Rb3AgSe2 (rubidium silver selenide) (R-3c)
functional: r2SCAN+rVV10
average net Bader charge per Rb atom: 0.78 e
average net Bader charge per Ag atom: -0.01 e
average net Bader charge per Se atom: -1.17 e

BaCaMgSbAs (Cmc21), 300 K
functional: r2SCAN+rVV10
phonon thermal conductivity: 2.1 W/(m·K)
isotopically pure lattice thermal conductivity: 2.1 W/(m·K)
lattice contribution to the thermal conductivity with 100 nm grains: 1.5 W/(m·K)
phonon thermal diffusivity Dph: 1.6 mm²/s
volumetric specific heat at constant volume: 1.30 MJ/(m³ K)
heat-capacity-weighted anharmonic linewidth (% of frequency): 1.5

LiAg2AsSe4 (I-4)
functional: r2SCAN+rVV10
NN As–Se separation: 2.35 angstrom
NN Li–Se separation: 2.49 angstrom
NN Ag–Se separation: 2.60 angstrom

Ta9O21(PO4) (I-4)
functional: r2SCAN
number of 5d electrons per tantalum atom in filled states: 2.3
Ta 5d-band center vs. VBM (occupied states): -3.85 eV
number of 3p electrons per phosphorus atom in filled states: 1.0
P 3p-band center vs. VBM (occupied states): -5.36 eV
number of 2p electrons per oxygen atom in filled states: 4.9
O 2p-band center vs. VBM (occupied states): -2.61 eV

HfSi2O6 (C2/c)
functional: r2SCAN
√⟨u²⟩ per Cartesian component for Hf at 0 K: 0.028 angstrom
√⟨u²⟩ per Cartesian component for Si at 0 K: 0.041 angstrom
√⟨u²⟩ per Cartesian component for O at 0 K: 0.056 angstrom

intermetallic Sc4Ag2MgAl (R-3m)
functional: BEEF-vdW
formation energy from the elements: -0.21 eV atom⁻¹

ordered Hf0.5Zr0.5O2 (Pc), vacancy-W pair (VZr–WHf), alloy in an ordered configuration
functional: r2SCAN
remark: a level of W_Hf–v_Zr may be missing
metastable transition level ε(1-/0) measured from the VBM: 0.84 eV
metastable transition level ε(2-/1-) measured from the VBM: 0.74 eV
metastable transition level ε(5-/4-) measured from the VBM: 4.65 eV
metastable transition level ε(6-/5-) measured from the VBM: 4.53 eV

wittichenite BiCu3S3
functional: r2SCAN
average net Bader charge per Bi atom: 1.24 e
average net Bader charge per Cu atom: 0.47 e
average net Bader charge per S atom: -0.88 e

Cs3BaMg2H9 (P-3m1)
functional: r2SCAN
E(VB) − E(VB−1): 0.00 eV

CaMnAs2O7 (P21/c)
functional: HSE06
maximum absolute local magnetic moment on Mn (atomic-sphere integration): 4.15 μ_B

MgPt5P (magnesium platinum phosphide) (P4/mmm)
functional: WC
DOS near EF (about ±0.2 eV): 0.433 states/eV per atom

intermetallic BaSr3Ir (101) (P21), top layer Sr, then Sr
functional: r2SCAN+rVV10
E_vac − EF: 2.61 eV

Zn(VO)2(PO4)2 (Fdd2)
functional: r2SCAN+U
average electron effective mass: 2.60 m_0

AgPdCl3 (C2/m)
functional: r2SCAN+rVV10
distance to the convex hull: 34 meV per atom
E_coh: 2.97 eV atom⁻¹
crystallographic density Dx: 4.83 g/cm³

F-43m GaN(100) on F-43m SiC(100), fit 2
functional: r2SCAN+rVV10
work of separation (WoS): 9.53 J/m²
shortest nearest-neighbor distance across the interface: 1.83 angstrom
interfacial dipole energy: 0.661 eV

Ge2As2Te5(0001)/CaH2(001)
functional: r2SCAN+rVV10
work of separation (WoS): 0.35 J/m²
shortest nearest-neighbor distance across the interface: 2.78 angstrom
interfacial dipole energy: 0.23 eV

K2PuTiTe4 (potassium plutonium titanium telluride) (P2/m)
functional: r2SCAN+rVV10
Js: 0.26 T

K4BeBi2 (R-3m)
functional: r2SCAN+rVV10
number of 3p electrons per potassium atom in filled states: 6.0
K 3p-band center vs. VBM (occupied states): -14.66 eV
number of 6s electrons per bismuth atom in filled states: 1.7
Bi 6s-band center vs. VBM (occupied states): -9.62 eV
number of 6p electrons per bismuth atom in filled states: 4.3
Bi 6p-band center vs. VBM (occupied states): -0.86 eV

intermetallic MnCu3Fe6Al6 (C2), biaxially strained by +1% in the (010) plane
functional: r2SCAN
remark: doubtful: the cells may be in different spin or electronic states, so their differences needn't come from the stated change
DOS near EF (about ±0.4 eV): 0.751 states/eV per atom
spin polarization around the Fermi energy: -45.93 %
highest spin moment of any atom: 3.208 μ_B

Cs2RbKI4 (cesium rubidium potassium iodide) (P2/m)
functional: r2SCAN shifted to the HSE06 gap + spin-orbit coupling
refractive index n (λ → ∞): 1.71
electronic dielectric constant: 2.92
optical constant n at 589 nm: 1.75
Δn (long-wavelength limit): 0.004
double refraction for 589 nm light: 0.004
Abbe number (νd): 26

pyrochlore Mn2Sc2O7, neutral Mn monovacancy (VMn), μ_Mn at the Mn-rich limit
functional: r2SCAN+U
total moment difference (final − initial): -3 μ_B

Li2Nb2SeS3 (P3m1)
functional: r2SCAN
electron density-of-states effective mass: 2.0 m_0
Nc at 300 K: 7.2e+19 per cm³
ΔE to next CB: 0.45 eV
hole effective mass: 0.61 m_0
DOS effective mass m*_DOS (holes): 0.60 m_0
hole effective density of states (Nv) at 300 K: 1.2e+19 per cm³

Sr4ZnSi7 (strontium zinc silicide) (P3m1)
functional: r2SCAN
volume: 23.3 Å³ per atom

ordered Mg0.5Cd0.5Sc (Fm-3m)
functional: MS-PBEl
volume: 22.8 Å³ per atom